First-principles data

Crystal & Symmetry & Theory & Result \\
\hline
ordered CdSe$_{0.875}$S$_{0.125}$ & F$\bar{4}$3m & a calculation of effective masses (r²SCAN on HSE06's structure, without spin-orbit coupling) & electron density-of-states effective mass 0.10 m₀; DOS effective mass m$_{d}$* for holes 2.17 m₀; average hole effective mass 0.79 m₀; minimum energy separation to the next conduction band for states near the CBM 1.66 eV; m*$_{e}$ along the lightest axis 0.11 m₀; effective electron mass m$_{n}$* in the direction of largest mass 0.11 m₀ \\
Ba$_{4}$CdSn$_{11}$O$_{16}$ & Pm & r²SCAN, without spin-orbit coupling, at 300 K & electron density-of-states effective mass 2.78 m₀; DOS effective mass m$_{d}$* for holes 1.30 m₀ \\
RbCO$_{2}$N$_{3}$ & Pm & a calculation of effective masses (r²SCAN on HSE06's structure, without spin-orbit coupling) & electron density-of-states effective mass 2.68 m₀; DOS effective mass m$_{d}$* for holes 11.14 m₀; average hole effective mass 8.40 m₀; minimum energy separation to the next conduction band for states near the CBM 2.66 eV; m*$_{e}$ along the lightest axis 2.76 m₀; effective electron mass m$_{n}$* in the direction of largest mass 3.41 m₀ \\